Calculated properties

PET-MAD-S 1.6 (machine-learned potential) gives Ga6AlP6Sb (R3m) a minimum optical phonon frequency ω_min at the Γ point (imaginary modes negative) of 38.20 cm-1.
HSE06 hybrid DFT gives Pd₃In (Pm-3m) a minimum optical phonon frequency ω_min at the Γ point (imaginary modes negative) of 117.9 cm-1.